First-principles data

cubic Ba2Ca6Rh (#225) by r2SCAN meta-GGA (remark: metallic, and in good metals electrons carry most of the heat) → K/μ 1.93, speed of sound (longitudinal) 3.07 km/s, shear-wave speed c_s 1.70 km/s, Debye velocity 1.89 km/s, Debye temperature θ_D 161 K, theoretical minimum κ_L 0.29 W m-1 K-1
tetragonal Fe5Al4 (#139) by r2SCAN meta-GGA (remark: metallic, and in good metals electrons carry most of the heat) → K/μ 2.24, speed of sound (longitudinal) 6.29 km/s, shear-wave speed c_s 3.32 km/s, Debye velocity 3.71 km/s, Debye temperature θ_D 471 K, theoretical minimum κ_L 1.3 W m-1 K-1
WMo2 (P-3m1) by r2SCAN meta-GGA (remark: metallic, and in good metals electrons carry most of the heat) → K/μ 2.09, speed of sound (longitudinal) 5.98 km/s, shear-wave speed c_s 3.23 km/s, Debye velocity 3.61 km/s, Debye temperature θ_D 429 K, theoretical minimum κ_L 1.1 W m-1 K-1
hexagonal InNb6Te3Se5 (#174) by r2SCAN meta-GGA (remark: metallic, and in good metals electrons carry most of the heat) → K/μ 1.67, speed of sound (longitudinal) 4.42 km/s, shear-wave speed c_s 2.55 km/s, Debye velocity 2.83 km/s, Debye temperature θ_D 301 K, theoretical minimum κ_L 0.68 W m-1 K-1